Computed values

Crystal; Space group; Theory; Result
Br2LaS2Sb; P2_1/c, No. 14; r²SCANh; cell volume (48 atoms) 1427 Å³
Ba2SrAu; Amm2; PBEsol; cell volume (Z = 2) 359.9 Å³
zinc-blende gallium arsenide; -; LDA; cell volume (8 atoms) 176.9 Å³
Ta3NbSe8; R-3m; vdW-DF-cx; "cell volume (hexagonal axes) 787.6 Å³; number of formula units Z 3"
lanthanum scandium zinc silicide (La17ScZn18Si18); P-6m2, No. 187; r2SCAN; "cell volume 1205 Å³; number of formula units Z 1"
Ca2LaIr; Cmcm; r²SCAN+rVV10; "cell volume 496.6 Å³; number of formula units Z 4"
Cd2S2Se3Zn3; Imm2, No. 44; PBEsol; "cell volume 463.2 Å³; number of formula units Z 2; volume per atom 23.16 Å³"
Ti4Ir2Si3Ge; Imma; r2SCAN; "cell volume (40 atoms) 592.3 Å³; volume per atom 14.81 Å³"